Calculated properties

Formula, Space group, Case, Theory, Remark, Result
ordered Mg₁.₅Zn₀.₅SnO₄, #166, -, HLE17, doubtful, hole mass (harmonic mean over directions) 1.894 m_e
HfTiO4, P-4m2, on the lattice of HfSnO4, r2SCAN, doubtful, hole mass (harmonic mean over directions) 1.524 m_e
MgZn₅S₄Se₂, #156, at 2 GPa, r2SCAN+D4, -, hole mass (harmonic mean over directions) 0.460 m_e
B₂Al₄As₅P, #156, -, optB88-vdW, -, hole mass (harmonic mean over directions) 0.267 m_e
Tl₂CdF₄, #139, -, r2SCAN, -, hole mass (harmonic mean over directions) 1.651 m_e
CaAlGaTe₄, #40, -, TASK, -, hole mass (harmonic mean over directions) 0.498 m_e
α-N, Pa-3, "-3.6% uniaxial strain along [110], other dimensions held", TASK, doubtful, hole mass (harmonic mean over directions) 8.232 m_e
LiAgPbSe2, P2/c, -, r2SCAN, -, hole mass (harmonic mean over directions) 0.573 m_e
ordered PbZr₀.₅Ti₀.₅N₂, #99, -, r2SCAN, -, hole mass (harmonic mean over directions) 0.333 m_e
In3AlP2SbAs, Cm, -, PBEsol, doubtful: the gap is so narrow that the bands may be inverted, hole mass (harmonic mean over directions) 0.095 m_e
MgAl₂Se₂Te₂, #5, -, LDA, doubtful, hole mass (harmonic mean over directions) 0.901 m_e
PbBiSe₂F, #129, -, PBEsol, -, hole mass (harmonic mean over directions) 0.373 m_e; median energy of the optical transitions 2.077 eV